| compound | space group | system | functional | remark | result |
|---|---|---|---|---|---|
| ordered Zr$_{0.5}$Ti$_{0.5}$S$_2$ | P-3m1, #164 | - | r2SCAN+rVV10 | - | incompressibility 39 GPa |
| Sr4MgZn3Ge4 | Imm2 | - | DFT-HSE06 | - | density of states within about 0.4 eV of the Fermi energy 0.147 states/eV per atom |
| F$_6$FeLiSr | P2$_1$/c, #14 | - | r2SCAN+U | - | incompressibility 57 GPa |
| GeIrSe | P21 | As on Se's site, site 2a at 0.15 0.75 0.62, in the growth that favours it most | r2SCAN with HSE06 band edges | - | formation energy at the VBM for charge state 0 1.26 eV; formation energy at the VBM for charge state -1 1.27 eV |
| IrNiTiZn | I-4m2, #119 | - | PBEsol with spin–orbit coupling | - | T$_c$ assuming an effective Coulomb repulsion μ* of 0.10 0.00 K; T$_c$ assuming an effective Coulomb repulsion μ* of 0.16 0.00 K |
| TiSi2 on CdZnTe2(001) | - | - | DFT-r2SCAN | - | interfacial energy γ 1.09 J m⁻² |
| N$_3$ScY$_2$ | P-3m1, #164 | scandium-site magnesium (Mg$_\text{Sc}$), Δμ at the growth limit of lowest defect ΔH$_f$ | r2SCAN with HSE06 band edges | - | formation energy at the VBM for charge state 0 1.55 eV; formation energy at the VBM for charge state -1 1.55 eV |
| ordered Sn$_{0.25}$Ge$_{0.75}$S | Pm, #6 | - | r2SCAN and r2SCAN+rVV10 | signs depend on the cell's orientation | electro-optical coefficient r42 0.24 pm/V; electro-optical coefficient r23 0.23 pm/V; electro-optical coefficient r31 0.20 pm/V; electro-optical coefficient r21 -0.12 pm/V |
| Mn$_3$NbTa$_2$ | P4/mmm, #123 | - | DFT-r2SCAN | - | Ta 5d partial density of states at the Fermi level per eV per Ta atom 0.13; Nb 4d partial density of states at the Fermi level per eV per Nb atom 0.17; Mn 3d partial density of states at the Fermi level per eV per Mn atom 0.23 |
| AlBa$_2$H$_7$ | C2/c, #15 | - | DFT-r2SCAN | - | E_above_hull 0.0 meV atom⁻¹; cohesive energy of the solid 2.93 eV atom⁻¹; ρ 3.64 g cm⁻³ |
| CdHg$_2$Ti | P4/mmm, #123 | - | DFT-r2SCAN | - | logarithmic derivative of the magnetic moment with respect to volume 2.27; modulus of hydrostatic compression 78.0 GPa |
| F$_4$PdSr | I4/mcm, #140 | evaluated at temperature T = 600 K | DFT-r2SCAN | - | lattice contribution to the thermal conductivity 2.6 W/m·K; lattice contribution to thermal conductivity in the isotopically pure limit 2.6 W/m·K; κ$_L$ at 100 nm grain size 2.1 W/m·K; lattice thermal diffusivity 0.98 mm²/s; constant-volume heat capacity 2.64 MJ/(m³ K); anharmonic phonon linewidth as a percentage of phonon frequency (weighted by heat capacity) 6.8 |
| SrMg2Sn2 | P21/m | - | DFT-r2SCAN | - | wavelength of the dip in R(λ) 730 nm; reflectivity at the dip wavelength 46 % |
| H$_2$SeZr | R3m, #160 | - | DFT-r2SCAN | - | effective mass of conduction electrons within the a–b plane 0.46 m_0; conduction-band effective mass along c 0.81 m_0 |
| LaAsO4 | I41/a | - | DFT-r2SCAN | - | incompressibility 137 GPa |
| B$_2$BeS$_4$ | I-4, #82 | - | DFT-PBEsol | - | G-modulus 75 GPa; Young's modulus E 178 GPa |